formula & symmetry & functional & result \\
\hline
LaMg5In7 & Imm2 & r2SCAN meta-GGA & volume 24 Å^3/atom \\
ordered Cd0.25Zn0.75Se & Amm2 & r2SCAN+SOC & intrinsic Seebeck coefficient at 900 K with DOS scattering -790 μV/K \\